We ran GGA-PBEsol on CuIn5 (I4/mcm, no. 140) and found that its cell volume V (Z = 4) is 547.1 Å³ and its volume per atom is 22.79 Å³. When ZrCoSi (Pnma, no. 62) is calculated with PET-OMat-S (machine-learned potential), the cell volume V is 177.9 Å³, the number of atoms in the cell is 12 and the volume per atom is 14.82 Å³. When Li2Al2SeSCl4 (P2, no. 3) is calculated with r²SCAN+rVV10, the cell volume V is 236.2 Å³, the number of atoms in the cell is 10 and the volume per atom is 23.62 Å³. We ran r²SCAN on CaMg2F6 (P4_2/mnm, no. 136) and found that its cell volume V (18 atoms) is 222.7 Å³. When MoP2 (C2/m) is calculated with BEEF-vdW, the cell volume V is 176.8 Å³ and the number of atoms in the cell is 12. When LaMnO3 (Im-3, no. 204) is calculated with r²SCAN, the cell volume V (Z = 8) is 478.0 Å³ and the volume per atom is 11.95 Å³. When Ca2In2Ga (C2/m, no. 12) is calculated with r²SCAN, the cell volume V is 536.2 Å³ and the number of atoms in the cell is 20. We ran MACE-MPA-0 (machine-learned potential) on Hf2TiNbN4 (I-4m2, no. 119) and found that its cell volume V is 176.8 Å³ and its number of formula units Z is 2. We ran LDA on VW2NbSi8 (P4/mmm) and found that its cell volume V (12 atoms) is 159.3 Å³ and its volume per atom is 13.28 Å³. We ran r²SCAN on TiSn (P63/mmc) and found that its cell volume V (Z = 2) is 88.92 Å³ and its volume per atom is 22.23 Å³. We ran r²SCAN on ordered Cd0.25Zn0.75O (R-3m, no. 166) and found that its cell volume V (hexagonal axes) is 254.0 Å³ and its number of atoms in the cell is 24. We ran HSE06 on Be8Sn7GeAs16 (I-4) and found that its cell volume V is 1395 Å³ and its number of formula units Z is 2.